crystal  space group  system  method  result  measured
HfSnO3  R3m, No. 160  -  PET-OMAD-S (machine-learned potential)  softest optical mode frequency at q = 0 (negative if unstable) 118.6 cm^-1; mean linear expansion coefficient α at 300 K 2.400 10⁻⁶/K; mode-averaged Grüneisen parameter at T = 300 K 0.369; isobaric heat capacity at 300 K 103.80 J/(mol K); entropy at 298.15 K 130.40 J/(mol K)  -
ordered Cd0.75Hg0.25Te  P-4m2, No. 115  -  PBEsol  softest optical mode frequency at q = 0 (negative if unstable) 23.93 cm^-1; mean linear expansion coefficient α at 300 K 5.591 10⁻⁶/K; mode-averaged Grüneisen parameter at T = 300 K 0.592; isobaric heat capacity at 300 K 48.92 J/(mol K); entropy at 298.15 K 97.72 J/(mol K)  -
Hf2PbBaO6  Imm2, No. 44  -  PET-OMAD-S (machine-learned potential)  softest optical mode frequency at q = 0 (negative if unstable) 25.42 cm^-1; mean linear expansion coefficient α at 300 K 3.730 10⁻⁶/K; mode-averaged Grüneisen parameter at T = 300 K 0.654; isobaric heat capacity at 300 K 210.7 J/(mol K); entropy at 298.15 K 278.0 J/(mol K)  -
GaAsO4 (gallium orthoarsenate)  C2221, No. 20  -  r2SCAN  softest optical mode frequency at q = 0 (negative if unstable) 72.25 cm^-1; mean linear expansion coefficient α at 300 K 14.33 10⁻⁶/K; mode-averaged Grüneisen parameter at T = 300 K 0.389; isobaric heat capacity at 300 K 106.20 J/(mol K); entropy at 298.15 K 121.62 J/(mol K)  GaAsO4 (P3121): heat capacity 118.26 J/(mol K) (298 K)
GaAl4As2Bi3  I-4m2, No. 119  -  PET-OMAD-S (machine-learned potential)  softest optical mode frequency at q = 0 (negative if unstable) 36.91 cm^-1; mean linear expansion coefficient α at 300 K 4.176 10⁻⁶/K; mode-averaged Grüneisen parameter at T = 300 K 0.446; isobaric heat capacity at 300 K 231.6 J/(mol K); entropy at 298.15 K 374.6 J/(mol K)  -
TiNb  Fd-3m  -  PBEsol  softest optical mode frequency at q = 0 (negative if unstable) 107.5 cm^-1; mean linear expansion coefficient α at 300 K 9.659 10⁻⁶/K; mode-averaged Grüneisen parameter at T = 300 K 1.733; isobaric heat capacity at 300 K 51.22 J/(mol K); entropy at 298.15 K 76.88 J/(mol K)  -
otavite (cadmium(II) carbonate) (CdCO3)  -  under an applied pressure of 3 GPa  r2SCAN  softest optical mode frequency at q = 0 (negative if unstable) 77.22 cm^-1; mean linear expansion coefficient α at 300 K 5.844 10⁻⁶/K; mode-averaged Grüneisen parameter at T = 300 K 0.834; isobaric heat capacity at 300 K 80.00 J/(mol K); entropy at 298.15 K 94.45 J/(mol K)  CdCO3 (R-3c) at ambient pressure: heat capacity 82 J/(mol K) (298 K), standard entropy 105 J/(mol K) (298 K); CdCO3 (otavite, R-3c) at ambient pressure: linear thermal expansion coefficient -5.6 10⁻⁶/K (along a, 293 to 593 K)
ordered InP0.5As0.25Sb0.25  I-4, No. 82  -  PET-OMAD-S (machine-learned potential)  softest optical mode frequency at q = 0 (negative if unstable) 51.37 cm^-1; mean linear expansion coefficient α at 300 K 5.409 10⁻⁶/K; mode-averaged Grüneisen parameter at T = 300 K 0.630; isobaric heat capacity at 300 K 46.86 J/(mol K); entropy at 298.15 K 74.04 J/(mol K)  -
α-rhombohedral elemental boron (B)  -  under an applied pressure of 5 GPa  PBEsol  softest optical mode frequency at q = 0 (negative if unstable) 488.8 cm^-1; mean linear expansion coefficient α at 300 K 3.029 10⁻⁶/K; linear thermal expansion coefficient perpendicular to the c axis at 300 K 3.229 10⁻⁶/K; linear thermal expansion coefficient parallel to the c axis at 300 K 2.629 10⁻⁶/K; mode-averaged Grüneisen parameter at T = 300 K 0.855; isobaric heat capacity at 300 K 10.65 J/(mol K)  B (phase not stated) at ambient pressure: linear thermal expansion coefficient 4.8 10⁻⁶/K (polycrystal, 298 to 573 K), linear thermal expansion coefficient 5 10⁻⁶/K (273 to 373 K), heat capacity 11.087 J/(mol K); B (β, R-3m) at ambient pressure: linear thermal expansion coefficient 5 10⁻⁶/K (273 to 373 K), Grüneisen parameter 1 (high-temperature limit, thermal expansion data)
YInSc2N4  P4mm, No. 99  -  PBEsol  softest optical mode frequency at q = 0 (negative if unstable) 107.1 cm^-1; mean linear expansion coefficient α at 300 K 8.770 10⁻⁶/K; linear thermal expansion coefficient perpendicular to the c axis at 300 K 11.69 10⁻⁶/K; linear thermal expansion coefficient parallel to the c axis at 300 K 2.922 10⁻⁶/K; mode-averaged Grüneisen parameter at T = 300 K 1.769; isobaric heat capacity at 300 K 162.88 J/(mol K)  -
ordered W0.5Mo0.5  Cmmm, No. 65  -  r2SCAN  softest optical mode frequency at q = 0 (negative if unstable) 142.6 cm^-1; mean linear expansion coefficient α at 300 K 4.664 10⁻⁶/K; mode-averaged Grüneisen parameter at T = 300 K 1.669; isobaric heat capacity at 300 K 23.87 J/(mol K); entropy at 298.15 K 30.45 J/(mol K)  -
InIrRuTi  F-43m, No. 216  -  r2SCAN  softest optical mode frequency at q = 0 (negative if unstable) 180.0 cm^-1; mean linear expansion coefficient α at 300 K 7.226 10⁻⁶/K; mode-averaged Grüneisen parameter at T = 300 K 1.940; isobaric heat capacity at 300 K 94.80 J/(mol K); entropy at 298.15 K 124.92 J/(mol K)  -
GaNbO4 (gallium orthoniobate)  P2/c, No. 13  -  PET-OMAD-S (machine-learned potential)  softest optical mode frequency at q = 0 (negative if unstable) 134.0 cm^-1; mean linear expansion coefficient α at 300 K 6.554 10⁻⁶/K; mode-averaged Grüneisen parameter at T = 300 K 1.282; isobaric heat capacity at 300 K 114.12 J/(mol K); entropy at 298.15 K 105.36 J/(mol K)  -
MgCu2SiS4  I-42m, No. 121  -  PET-OMAD-S (machine-learned potential)  softest optical mode frequency at q = 0 (negative if unstable) 85.85 cm^-1; mean linear expansion coefficient α at 300 K 5.526 10⁻⁶/K; mode-averaged Grüneisen parameter at T = 300 K 0.674; isobaric heat capacity at 300 K 174.56 J/(mol K); entropy at 298.15 K 221.28 J/(mol K)  -
half-Heusler PbPtZr  -  -  PET-OMAD-S (machine-learned potential)  softest optical mode frequency at q = 0 (negative if unstable) 142.8 cm^-1; mean linear expansion coefficient α at 300 K 7.782 10⁻⁶/K; mode-averaged Grüneisen parameter at T = 300 K 1.671; isobaric heat capacity at 300 K 72.99 J/(mol K); entropy at 298.15 K 116.70 J/(mol K)  -
PdCa3Ba  Pm-3m, No. 221  -  PBEsol  softest optical mode frequency at q = 0 (negative if unstable) 40.10 cm^-1; mean linear expansion coefficient α at 300 K 13.43 10⁻⁶/K; mode-averaged Grüneisen parameter at T = 300 K 0.903; isobaric heat capacity at 300 K 126.05 J/(mol K); entropy at 298.15 K 231.25 J/(mol K)  -
AlTiSr2O6  Fm-3m, No. 225  -  PET-OMAD-S (machine-learned potential)  softest optical mode frequency at q = 0 (negative if unstable) 104.9 cm^-1; mean linear expansion coefficient α at 300 K 10.20 10⁻⁶/K; mode-averaged Grüneisen parameter at T = 300 K 1.722; isobaric heat capacity at 300 K 204.3 J/(mol K); entropy at 298.15 K 207.7 J/(mol K)  -
Ca2MgS3  Immm, No. 71  -  PET-OMAD-S (machine-learned potential)  softest optical mode frequency at q = 0 (negative if unstable) 109.7 cm^-1; mean linear expansion coefficient α at 300 K 14.61 10⁻⁶/K; mode-averaged Grüneisen parameter at T = 300 K 1.490; isobaric heat capacity at 300 K 140.40 J/(mol K); entropy at 298.15 K 169.62 J/(mol K)  -
InRu2Ta  Fm-3m, No. 225  -  r2SCAN  softest optical mode frequency at q = 0 (negative if unstable) 142.3 cm^-1; mean linear expansion coefficient α at 300 K 6.407 10⁻⁶/K; mode-averaged Grüneisen parameter at T = 300 K 1.898; isobaric heat capacity at 300 K 95.28 J/(mol K); entropy at 298.15 K 127.68 J/(mol K)  -